First-principles data

compound & space group & method & result \\
\hline
Ti8Ta4Co3Ni & I4/mmm & r²SCAN & density of states within about 0.4 eV of the Fermi level 0.938 states/eV per atom; energy of mixing from Ti2TaNi and Ti2TaCo in the P4/mmm structure -0.335 meV/atom \\
Li4SrBi2 & R-3m & r²SCAN+rVV10 & formation energy -0.8 eV/atom \\